Calculated properties

LaTlSe2 (Fd-3m) (temperature: 600, bands: hse06, carriers: holes, doping: 19) was studied in strained cells' stresses (r²SCAN+rVV10), where its P-wave modulus (AMSET input) equals 72 GPa.
Within strained cells' stresses (r²SCAN+rVV10), olivine-type MgCaGeO4 is found to have a P-wave modulus (AMSET input) of 181 GPa.
ZnCdHg2Te4 (I-42m) (temperature: 600, bands: hse06, carriers: holes, doping: 19) was studied in strained cells' stresses (r²SCAN+rVV10), where its P-wave modulus (AMSET input) equals 66 GPa.